Calculated properties

We ran HSE06 on C_Si at the Al(001)/Si(001) interface (incorporated dose: 1.69x10^14 at/cm2) (remark: the contact is strongly strained; an idealized interface; the same calculation in r2SCAN failed its lab check) and found that its dopant segregation energy (interface minus Si bulk) is -1.19 eV. When S replacing Ge or Si at the interface between Si$_{0.75}$Ge$_{0.25}$ and the Si(110) substrate (incorporated dose: 1.19x10^14 at/cm2) is calculated with HSE06 (remark: the alloy is an ordered stand-in), the dopant segregation energy (interface minus Si bulk) is -0.10 eV, the segregation energy from bulk Si$_{0.75}$Ge$_{0.25}$ is 0.03 eV and the transfer energy from bulk Si to bulk Si$_{0.75}$Ge$_{0.25}$ is -0.14 eV. We ran r2SCAN on the AlAs/GaAs(001) heterojunction with an interfacial C_As defect (incorporated dose: 1.56x10^14 at/cm2) and found that its segregation energy from bulk GaAs is -0.47 eV, its segregation energy from bulk AlAs is -0.14 eV and its E(dopant in AlAs) − E(dopant in GaAs) is -0.33 eV. When interfacial arsenic impurity on silicon lattice sites, epitaxial NiSi$_{2}$(111) on Si(111), type B (incorporated dose: 1.95x10^14 at/cm2) is calculated with r2SCAN (remark: an idealized interface; this method failed its lab check), the dopant segregation energy (interface minus Si bulk) is -0.50 eV, the segregation energy from bulk NiSi$_{2}$ is -0.98 eV, the transfer energy from bulk Si to bulk NiSi$_{2}$ is 0.48 eV and the dopant-induced shift of the electron Schottky barrier is -0.59 eV. When interfacial phosphorus impurity on silicon lattice sites, IrSi(001) on Si(111) (incorporated dose: 1.3x10^14 at/cm2) is calculated with r2SCAN (remark: the contact is strongly strained; the reference site may not be converged; an idealized interface; this method failed its lab check), the dopant segregation energy (interface minus Si bulk) is -0.66 eV, the segregation energy from bulk IrSi is -0.65 eV and the transfer energy from bulk Si to bulk IrSi is -0.01 eV.